Simulation summary

Cu1 Fe2 Rh1 (Cmmm)
functional: r2SCAN
color coordinate L*: 82
color coordinate a*: 0.00
b*: 2
CIELAB chroma C*: 2

Ag2 As1 Au1 Se4 (I-4)
functional: r²SCAN+rVV10
color coordinate L*: 64
color coordinate a*: -3
b*: -7
CIELAB chroma C*: 7

Au3 Ga1 Y4 (Pmm2)
functional: r2SCAN
color coordinate L*: 80
color coordinate a*: -3
b*: 12
CIELAB chroma C*: 12

C2 Hf4 N1 (C2/m)
functional: r2SCAN
color coordinate L*: 68
color coordinate a*: 2
b*: 0.00
CIELAB chroma C*: 2

Sn1 Te5 (C2/m)
functional: r²SCAN+rVV10
color coordinate L*: 79
color coordinate a*: 2
b*: -7
CIELAB chroma C*: 8

Ca3 La3 Pd4 (Amm2)
functional: r2SCAN
color coordinate L*: 78
color coordinate a*: 0.00
b*: 9
CIELAB chroma C*: 9

hafnium tin carbide MAX phase
functional: r2SCAN
color coordinate L*: 74
color coordinate a*: 1
b*: -2
CIELAB chroma C*: 2

Ga1 Ir1 Ta1 (P-62m)
functional: r2SCAN
color coordinate L*: 78
color coordinate a*: -2
b*: -2
CIELAB chroma C*: 3

Ba1 Ge3 Ir1 (I4mm)
functional: r2SCAN
color coordinate L*: 75
color coordinate a*: 7
b*: 7
CIELAB chroma C*: 10

Ag2 Au1 In1 Sr1 (Imm2)
functional: r2SCAN
color coordinate L*: 89
color coordinate a*: 1
b*: 4
CIELAB chroma C*: 4

Co1 Hf2 (C2/m)
functional: r2SCAN
color coordinate L*: 80
color coordinate a*: -1
b*: 4
CIELAB chroma C*: 4

Ag2 Ga1 La3 (P4/mmm)
functional: r2SCAN
color coordinate L*: 79
color coordinate a*: 0.00
b*: 4
CIELAB chroma C*: 4